Calculated properties

PET-OMat, harmonic, at constant volume, on a structure that the potential relaxed and DFT didn't run on Y3MgSn2 in No. 71 finished: constant-volume heat capacity CV at 298 K (MLIP, harmonic approximation) = 144.6 J/(mol K)
DFT (r2SCAN) run on Zr2Rh5Si3 in No. 36 finished: E above hull = 48 meV/atom, atomization energy per atom = 6.26 eV per atom, electronic density of states at the Fermi level N(EF) = 0.46 per eV per atom, bare electronic specific heat coefficient γ = 10.9 mJ/(mol K²), density ρ = 8.69 g/cm^3